{"formula": "V2O3 (divanadium trioxide)", "sg": "C2/c", "xc": "r²SCAN", "mean spins with what they induce (V) [μB]": 1.8}
{"formula": "CuFeAu2O6", "sg": "C2/c", "xc": "r²SCAN", "mean spins with what they induce (Cu) [μB]": 1.63, "mean spins with what they induce (Fe) [μB]": 4.73}
{"formula": "Sr2Ag2NiO2Se2", "sg": "I4/mmm", "xc": "r²SCAN", "mean spins with what they induce (Ni) [μB]": 1.8}
{"formula": "Na3OsO4(OH)2", "sg": "P21/m", "xc": "r²SCAN", "mean spins with what they induce (Os) [μB]": 1}
{"formula": "NaPbMnCl6", "sg": "C2", "xc": "r2SCAN+U+rVV10", "remark": "Some of its fitted couplings may be false, so none of these values can be relied on", "mean spins with what they induce (Mn) [μB]": 4}
{"formula": "CuMnO2", "sg": "C2/m", "xc": "r²SCAN", "mean spins with what they induce (Mn) [μB]": 3.93}
{"formula": "RbOsBr6", "sg": "R-3m", "xc": "r2SCAN+rVV10", "mean spins with what they induce (Os) [μB]": 3}
{"formula": "Na2RuTeO6", "sg": "R3", "xc": "r²SCAN", "mean spins with what they induce (Ru) [μB]": 2}
{"formula": "CsGdCl4", "sg": "P-1", "xc": "r2SCAN+rVV10", "mean spins with what they induce (Gd) [μB]": 7}
{"formula": "BaMoO3", "sg": "C2221", "xc": "r²SCAN", "mean spins with what they induce (Mo) [μB]": 1.28}
{"formula": "Cu2OF2", "sg": "Fddd", "xc": "r2SCAN+U", "mean spins with what they induce (Cu) [μB]": 1}
{"formula": "SrCoAgGe", "sg": "P4/nmm", "xc": "r²SCAN", "remark": "The state that began with all its spins parallel has lost its moments, and lies 11 meV per spin above this order in r2SCAN, which is far less than parallel spins do in the model. So its spins don't follow the model, and none of these values can be relied on", "mean spins with what they induce (Co) [μB]": 1.18}
{"formula": "V3CrIr4", "sg": "Cmmm", "xc": "r²SCAN", "mean spins with what they induce (Cr) [μB]": 1.94}
{"formula": "In2Rh2O7", "sg": "Fd-3m", "xc": "r²SCAN", "mean spins with what they induce (Rh) [μB]": 1}
{"formula": "RbNiPaTe4", "sg": "P21/m", "xc": "r²SCAN", "mean spins with what they induce (Ni) [μB]": 0.26}
{"formula": "Sr4MnSn3O12", "sg": "Im-3m", "xc": "r2SCAN+U", "mean spins with what they induce (Mn) [μB]": 3}